| compound | symmetry | method | remark | isotropically averaged hole mobility (T = 300 K) [cm²/(V s)] | hole mobility in the ab plane at 300 K [cm²/(V s)] | out-of-plane (c-axis) hole mobility at 300 K [cm²/(V s)] | mean in-plane hole mobility at 300 K (plane of strain) [cm²/(V s)] | hole mobility perpendicular to the strained plane at 300 K [cm²/(V s)] |
|---|---|---|---|---|---|---|---|---|
| rhombohedral Y2CS | R3m | PBEsol on HSE06 bands with spin–orbit coupling | doubtful | 66.51 | 78.74 | 42.06 | 60.40 | 78.74 |